Calculated properties

At the r²SCAN level, Zr2InAl (P4/mmm) shows a unit cell volume of 82.22 Å³, a number of formula units Z of 1 and a volume per atom of 20.56 Å³.

At the PET-OMat-S (machine-learned potential) level, Bi2 Hg3 (P$\bar{3}$m1, no. 164) shows a volume of the unit cell of 151.1 Å³ and a number of atoms in the cell of 5.

At the PBEsol level, As1 In2 P1 (Pm, no. 6) shows a conventional cell volume of 106.5 Å³ and a number of formula units Z of 1.

At the r2SCAN+rVV10 level, B1 H3 Li1 (C2/m, no. 12) shows a unit-cell volume (20 atoms) of 142.8 Å³.

At the r²SCAN level, Ag4 O5 Ru1 (P$\bar{1}$, no. 2) shows a unit cell volume (20 atoms) of 274.8 Å³.

According to PBEsol, As1 Co4 P3 S4 (Cm, no. 8) has a cell volume V (24 atoms) of 320.4 Å³.

According to PBEsol, Cd1 Te7 Zn6 (R3m, no. 160) has a volume of the unit cell (hexagonal axes, Z = 3) of 1208 Å³.

At the r2SCAN+rVV10 level, F8 Pd1 Zr1 (Pc, no. 7) shows a unit cell volume of 244.0 Å³ and a number of atoms in the cell of 20.

At the PET-MAD-S 1.6 (machine-learned potential) level, AuCuSn8 (C222) shows a volume of the conventional unit cell (Z = 2) of 496.0 Å³.

According to r²SCAN, Fe1 Ga2 Sn1 (P4/mmm, no. 123) has a unit cell volume of 72.96 Å³ and a number of atoms in the cell of 4.

According to rVV10, S4 Se2 V1 Zr2 (C2/m, no. 12) has a cell volume of 403.2 Å³ and a number of formula units Z of 2.

At the r²SCAN level, Ca4Fe5VO14 (Pma2) shows a conventional cell volume of 664.3 Å³ and a number of formula units Z of 2.

According to r²SCAN, Ge7 Hf24 O64 Zr1 (P$\bar{4}$2m, no. 111) has a volume of the conventional unit cell of 1043 Å³, a number of formula units Z of 1 and a volume per atom of 10.86 Å³.

At the r²SCAN level, SrLa4 (I4/mmm) shows a unit cell volume (10 atoms) of 404.4 Å³ and a volume per atom of 40.44 Å³.

At the HISS level, YGa2AlN4 (Pmm2) shows a unit cell volume of 98.52 Å³ and a number of atoms in the cell of 8.

According to PET-OMAD-S (machine-learned potential), tetragonal AgGaS$_{2}$ has a unit-cell volume of 335.4 Å³ and a number of atoms in the cell of 16.